Computed values

| compound | symmetry | method | v_L (polycrystal) [km s⁻¹] | shear-wave speed in the polycrystal [km s⁻¹] | Debye temperature (T_D) derived from the elastic tensor [K] |
|---|---|---|---|---|---|
| Ga4GeSb2Te | I-42m | r2SCAN+rVV10, from the elastic constants | 4.25 | 2.50 | 272 |